First-principles data

Na<sub>2</sub>Li<sub>2</sub>Mn<sub>2</sub>P<sub>2</sub>S (space group I4mm, tetragonal) by r2SCAN meta-GGA => magnetic moment 0.00 μB/formula unit
Na<sub>3</sub>VO<sub>4</sub> (space group I-42m, tetragonal) by r2SCAN meta-GGA => total magnetic moment 0.00 μB/formula unit
NiPS (space group P2/c) by r2SCAN meta-GGA => total magnetic moment 0.00 μB per formula unit
LaCo<sub>2</sub>Pt<sub>3</sub> (space group Cmmm, orthorhombic) by GGA-PBEsol (remark: another spin order may be lower) => net magnetic moment 3.53 μB per formula unit